DFT results

* (010) MgCoAs surface (space group No. 62), 5.9 Å film: r2SCAN mean distance to the nearest neighbour 2.424 Å, distance between the film's outermost nuclei 4.405 Å, shortest distance between two atoms 2.240 Å
* monoclinic hafnium dioxide, Sr-S pair (Sr_Hf–S_O): PBE0 binding energy (positive if they attract) (S_O(+4) + Sr_Hf(-2) → S_O–Sr_Hf(+2)) 2.96 eV, binding energy (positive if they attract) (S_O(+2) + Sr_Hf(-2) → S_O–Sr_Hf(0)) 1.70 eV, binding energy (positive if they attract) (S_O(0) + Sr_Hf(-2) → S_O–Sr_Hf(-2)) 0.52 eV
* KLaTi2O6 (space group No. 12), -1% uniaxial strain along [010]: r2SCAN lowest optical phonon at the zone centre (negative if imaginary) 41.17 cm⁻¹, mean electronic relative permittivity 3.498, long-wavelength refractive index (mean over directions) 1.870
* Cu2MgAlTe4 (space group I-42m): r2SCAN+rVV10 field gradient Vzz (Cu) 0.42 ×10²¹ V/m², field gradient's asymmetry (Cu) 0.00, quadrupole coupling size (Cu) 2.23 MHz, highest NQR line (Cu) 1.11 MHz, field gradient Vzz (Mg) 0.09 ×10²¹ V/m², field gradient's asymmetry (Mg) 0.00
* wurtzite AlN (space group P63mc), Li on Al's site next to S on N's site: r2SCAN lowest energy found relative to the nearest pair (charge -1, 3.08 Å apart) 0.81 eV, lowest energy found relative to the nearest pair (charge -1, 3.64 Å apart) 1.03 eV, lowest energy found relative to the nearest pair (charge -1, 4.37 Å apart) 1.04 eV
* SrBi2ZrO6 (space group No. 146), at 2 GPa: r2SCAN change in volume -2.865 %
* Ba2NiUO6 (space group No. 225): r2SCAN+U field gradient Vzz (Ba) 0.00 ×10²¹ V/m², field gradient Vzz (Ni) 0.00 ×10²¹ V/m², field gradient Vzz (U) 0.00 ×10²¹ V/m², field gradient Vzz (O) 2.79 ×10²¹ V/m², field gradient's asymmetry (O) 0.00, quadrupole coupling size (O) 1.73 MHz
* HfNb2VC4 (space group No. 123): PET-MAD-S 1.6 (machine-learned potential) elastic constant C44 134.8 GPa, Poisson's ratio (Hill average) 0.229, longitudinal speed of sound in a polycrystal 7.500 km/s, transverse speed of sound in a polycrystal 4.446 km/s, elastic Debye temperature 658.8 K
* LaAuO2 (space group No. 58), +1.5% biaxial strain in the (010) plane: r2SCAN mean electron mass 0.44 electron masses
* CePuMn2As2O2 (space group No. 99): r2SCAN magnetisation 0.32 T
* Ti3SSe3Te2 (space group No. 156): r2SCAN+D3(BJ) computed band gap 0.00 eV
* In3AlPAs3 (space group No. 25): PBEsol (remark: without LO-TO splitting) top optical phonon 376 cm⁻¹
* Ag9InGa2 (space group No. 123): r2SCAN plasma frequency 7.68 eV, rms Fermi velocity 11.4 ×10⁵ m/s, resistivity times mean free path 10.0 ×10⁻¹⁶ Ω m², lowest plasma frequency 7.52 eV, highest plasma frequency 7.75 eV, resistivity times mean free path along best axis 9.82 ×10⁻¹⁶ Ω m²
* Y6WO12 (space group R-3), F on O's site, site 18f at 0.03 0.22 0.4: HSE06 transition level above valence band (+1/0) 3.55 eV, transition level below conduction band (+1/0) 0.98 eV
* Pnma SrHfO3(010) grown on Pm-3m SrTiO3(110), fit 4: r2SCAN+rVV10 work of separation 1.52 J/m², shortest distance across 1.85 Å, interface dipole -0.145 eV
* ScCo2 (space group Fd-3m), on the lattice of UCo2: PBEsol+SOC net moment 0.50 μB per atom
* TiNi2Cu (space group No. 119): r2SCAN+rVV10 density of states within about 0.2 eV of the Fermi level 0.343 states/eV per atom, mean Fermi velocity 4.465 10⁵ m/s
* YTi2Rh4Al (space group No. 166): r2SCAN states at the Fermi level per eV per atom of its element (Y 4d) 1.14, states at the Fermi level per eV per atom of its element (Ti 3d) 1.73, states at the Fermi level per eV per atom of its element (Rh 4d) 0.55, states at the Fermi level per eV per atom of its element (Al 3p) 0.50
* NaErSe2 (space group No. 166), at 600 K: r2SCAN lattice thermal conductivity (a) 2.0 W/(m K), lattice thermal conductivity (b) 2.0 W/(m K), lattice thermal conductivity (c) 0.72 W/(m K)
* mixed-valence perovskite CsAuCl3, on the r2SCAN+rVV10 structure: PBE0 computed band gap 1.55 eV
* CaMnSbO6 (space group No. 163): r2SCAN+U elastic constant (C11) 228 GPa, elastic constant (C12) 127 GPa, elastic constant (C13) 73.6 GPa, elastic constant (C33) 107 GPa, elastic constant (C44) 48.0 GPa, elastic constant (C15) 10.7 GPa
* SrMgIn3 (space group No. 119): r2SCAN states at the Fermi level per eV per atom of its element (Sr 4d) 0.27, states at the Fermi level per eV per atom of its element (In 5s) 0.032, states at the Fermi level per eV per atom of its element (In 5p) 0.24
* Hf2TiSiO8 (space group P2/m), at 3 GPa: r2SCAN longest distance from Hf to its first shell of neighbours 2.095 Å, change in volume -1.174 %
* zinc metastannate (space group No. 62): r2SCAN electron density of states mass 0.21 m_e, effective density of conduction states at 300 K 2.5e+18 per cm³, distance to the next conduction band 3.29 eV, hole mass 4.9 m_e, hole density of states mass 10 m_e, effective density of valence states at 300 K 8.5e+20 per cm³